First-principles data

Q: What does DFT-r2SCAN give for V2Rh5Ir in #38?
A: The shear elastic modulus is 149 GPa, the Young modulus is 382 GPa, the Poisson's ratio ν is 0.28, the volumetric mass density is 12.5 g/cm^3, the bulk modulus is 290 GPa and the universal anisotropy index (5G_V/GR + KV/KR − 6) is 0.18.

Q: What does DFT-r2SCAN give for Nb2SbO6F in #74?
A: The heat of formation is -2.45 eV/atom.

Q: What does DFT-r2SCAN give for Ni2Pt5Zn in Pbam?
A: The Ni 3d PDOS at EF (states/eV/Ni atom) is 1.05, the Pt 5d PDOS at EF (states/eV/Pt atom) is 0.61 and the Zn 3d PDOS at EF (states/eV/Zn atom) is 0.012.

Task: estimate the DFT-r2SCAN result for SrGeF6 in #225.
Answer: shear elastic modulus 20.8 GPa, Young modulus 55.4 GPa, Poisson's ratio ν 0.33, volumetric mass density 3.06 g/cm^3, bulk modulus 55.4 GPa and universal anisotropy index (5G_V/GR + KV/KR − 6) 9.8